| Compound | Space group | Theory | Mean ε2 over 800–2500 nm (interband only, no Drude term) |
|---|---|---|---|
| CaRhSb2 | R3m, No. 160 | r2SCAN+rVV10 | 18 |
| CoGaAl | Pnma | DFT-r2SCAN | 27 |
| CaMg2Au2 | I4/mmm, No. 139 | DFT-r2SCAN | 36 |
| VRu2Zn | Cmcm, No. 63 | DFT-r2SCAN | 40 |
| Sr2PdGaN | P21/m, No. 11 | DFT-r2SCAN | 17 |
| Y2RhSe | Cmcm, No. 63 | DFT-r2SCAN | 13 |
| Ag6AuIn2 | C2/m, No. 12 | DFT-r2SCAN | 31 |
| Zr6NiTe2 | P-62m, No. 189 | DFT-r2SCAN | 38 |
| LuCoGa5 | P4/mmm, No. 123 | DFT-r2SCAN | 28 |
| tetragonal MnCuAs | P4/nmm, No. 129 | DFT-r2SCAN | 16 |
| La2CuBi4 | P-4m2 | r2SCAN+rVV10 | 20 |
| MgAgAu4 | C2/m, No. 12 | DFT-r2SCAN | 23 |
| Zr3Au2Al7 | R-3m | DFT-r2SCAN | 42 |
| Pt3CuB | R-3m | DFT-r2SCAN | 39 |
| Fe6IrGe | P4/mmm, No. 123 | DFT-r2SCAN | 47 |
| Sc2ZrSnC | P4/mmm, No. 123 | DFT-r2SCAN | 11 |
| TiMo2B2 | P4/mbm, No. 127 | DFT-r2SCAN | 44 |
| BaLaMg2Sn2 | P-3m1 | DFT-r2SCAN | 18 |
| La2Cu3AgAs4 | P-4m2, No. 115 | DFT-r2SCAN | 15 |
| TiNb2B4 | Immm, No. 71 | DFT-r2SCAN | 37 |
| Y2MgGeC | P4/mmm, No. 123 | DFT-r2SCAN | 16 |
| Zr2CuAs | Amm2, No. 38 | DFT-r2SCAN | 19 |
| HfPd6Au2 | P42/mnm, No. 136 | DFT-r2SCAN | 28 |
| Ti4SnC2 | R-3m, No. 166 | DFT-r2SCAN | 36 |